Calculated properties

Within r²SCAN+rVV10, Bi2CaS4 [R-3m] is found to have a magnetic moment per formula unit of 0.00 μB.
AgCs2O4Pt [Amm2] was studied in r2SCAN, where its net moment per formula unit equals 0.00 μB.
Within r2SCAN, HfPdS6Ti2 [R-3] is found to have a total spin moment per formula unit of 0.00 μB.
AlGeNi4Zn2 [R-3m] was studied in r2SCAN, where its total magnetic moment equals 0.00 μB per formula unit.
Cu3FeO4 [Ibam] was studied in r2SCAN, where its magnetic moment per formula unit equals 0.00 μB.
Within r²SCAN+rVV10, AgBi3Sn2 [P4/mmm] is found to have a net moment of 0.00 μB/formula unit.
Ba4GeTe2 [Cc] was studied in r2SCAN, where its total magnetic moment per formula unit equals 0.00 μB.
Ni2RuZnGa2 [Pmma] was studied in r2SCAN, where its total spin moment equals 0.00 μB per formula unit.
Within r2SCAN, FeHfSi3 [Amm2] is found to have a net magnetic moment of 0.70 μB per formula unit.
As2BaMg4Si [P6_3/mmc] was studied in r²SCAN+rVV10, where its magnetic moment equals 0.00 μB/formula unit.
AlGeNaSe4 [I222] was studied in r²SCAN+rVV10, where its total spin moment per formula unit equals 0.00 μB.
Within r2SCAN, ScHf3N4 [Pm-3m] is found to have a magnetic moment of 0.00 μB per formula unit.
BiFe4NaO8 [R3m] was studied in LAK (remark: not the ground state), where its magnetic moment equals 19.91 μB/formula unit.
Within LDA, Co4HfZr3 [Pmmm] (remark: doubtful) is found to have a magnetic moment of 0.00 μB/formula unit.
Within r²SCAN+U, NiO3Pm [Imma] (remark: 4f moments left out) is found to have a magnetic moment of 1.0 μB per formula unit.
Si8Ti15V [P-3m1] was studied in r2SCAN, where its total magnetic moment per formula unit equals 0.54 μB.
tantalum(IV) selenide [C2/m] was studied in r²SCAN+D4, where its net magnetic moment per formula unit equals 0.00 μB.
Within r²SCAN+rVV10, Al6BiLiO32V8 [R3] is found to have a total spin moment of 0.00 μB per formula unit.
Within r2SCAN, Co2Be7Si2 [P3m1] is found to have a total spin moment of 0.00 μB per formula unit.
FeCoB2 [P21/m] was studied in r2SCAN, where its net magnetic moment per formula unit equals 0.00 μB.
Within r2SCAN, RhTaO4 [I41md] is found to have a net moment of 0.00 μB/formula unit.
La2O9W2 [P-1] was studied in HSE06, where its net magnetic moment equals 0.00 μB/formula unit.
Hf6In2N [P-3m1] was studied in r2SCAN, where its total spin moment equals 1.3 μB/formula unit.
Within PBEsol+SOC, Fe7Sn7F34 [C2/m] (remark: not the ground state) is found to have a total spin moment per formula unit of 33.98 μB.